Computed values

DFT-r2SCAN gives orthorhombic KSrB3O6 [#20] a unit cell volume of 653.0 Å³ and a number of formula units Z of 4.
DFT-r2SCAN predicts that SrGaTaO5 [C2/c] has a cell volume V of 439.3 Å³ and a number of formula units Z of 4.
DFT-r2SCAN predicts that monoclinic Mn2FePt8 [#12] has a unit cell volume of 327.6 Å³, a number of atoms in the cell of 22 and a volume per atom of 14.89 Å³.
MACE-MPA-0 (machine-learned potential) predicts that hexagonal HfN (hafnium(III) nitride) [#194] has a cell volume V (4 atoms) of 47.90 Å³ and a volume per atom of 11.98 Å³.
DFT-PBE gives hexagonal Ta5Si3B [#193] a volume of the unit cell (18 atoms) of 265.7 Å³.
GFN1-xTB (tight binding) gives CSi3 [R3m] (remark: doubtful: it relaxed to a cell whose proportions differ from the given one's by over 8%) a unit cell volume (hexagonal axes, 12 atoms) of 195.2 Å³.
DFT-r2SCAN gives rhombohedral LuCaPO [#166] a volume of the conventional unit cell (hexagonal axes) of 475.2 Å³ and a number of atoms in the cell of 24.
PET-OMAD-S (machine-learned potential) gives cubic stannous telluride a unit cell volume of 247.8 Å³ and a number of atoms in the cell of 8.
DFT-PBE predicts that rocksalt columbium carbide [#225] has a unit cell volume of 89.80 Å³ and a number of atoms in the cell of 8.
PET-OMat-S (machine-learned potential) predicts that B2 zirconium cobalt [#221] has a unit cell volume (Z = 1) of 32.56 Å³.
PBE+D3(BJ) gives tetragonal MgAlSi [#129] a unit cell volume (6 atoms) of 104.0 Å³.
PET-MAD-S 1.6 (machine-learned potential) predicts that monoclinic Se (elemental selenium) [#12] has a volume of the unit cell of 139.9 Å³, a number of atoms in the cell of 6 and a volume per atom of 23.32 Å³.